Computed values

Q: What does DFT (r2SCAN) give for orthorhombic Ba5B3O9CN (space group C222_1, orthorhombic)?
A: The percent change in lattice parameter a per 1% change in volume is 0.23, the relative change in lattice constant b (%) for a volume expansion of 1% is 0.43 and the percentage lattice strain Δc/c at 1% volume dilatation is 0.33.

Task: estimate the hybrid DFT (HSE06) result for tetragonal Ca4Zn2N2BiSb (space group P4/mmm, tetragonal) (ordering with P4/mmm symmetry, 0% of pairs unlike).
Answer: DOS within ~0.4 eV of E_F 0.076 states/eV per atom

Q: What does r2SCAN+rVV10 give for monoclinic BaRb2Cs3Br6 (space group C2/m, monoclinic)?
A: The electric field gradient V_zz at Rb is 1.11 ×10²¹ V/m², the Rb quadrupolar asymmetry parameter η_Q is 0.32, the abs(C_Q) for Rb is 3.57 MHz, the highest Rb NQR frequency is 1.81 MHz, the electric field gradient V_zz at Ba is 2.07 ×10²¹ V/m² and the Ba quadrupolar asymmetry parameter η_Q is 0.42.

Task: estimate the DFT (r2SCAN) result for tetragonal Rh2YB2 (space group I4/mmm, tetragonal).
Answer: modulus of elasticity in shear 98.8 GPa, modulus of elasticity in tension 236 GPa, transverse contraction ratio 0.19, density 7.65 g cm⁻³, inverse volume compressibility 115 GPa and universal anisotropy index A^U 0.98

Q: What does DFT (r2SCAN) give for CaFe2O4-type Ho2BaO4?
A: The energy separation between the two highest valence bands is 0.00 eV.

Task: estimate the DFT (r2SCAN) result for AcPuO5H (space group C2/c).
Answer: magnetic moment 0.00 Bohr magnetons per atom

Q: What does DFT (r2SCAN) give for cubic TaGe (space group P2_13, cubic)?
A: The resistivity ρ at 300 K is 20.0 μΩ·cm.

Q: What does DFT (r2SCAN) give for Ba2PdGe3 (space group Fmmm)?
A: The imaginary part of the interband dielectric function at 0.5 eV is 33, the imaginary part of the interband dielectric function at 0.75 eV is 25, the imaginary part of the interband dielectric function at 1 eV is 19, the imaginary part of the interband dielectric function at 1.25 eV is 16, the imaginary part of the interband dielectric function at 1.5 eV is 12 and the imaginary part of the interband dielectric function at 2 eV is 8.8.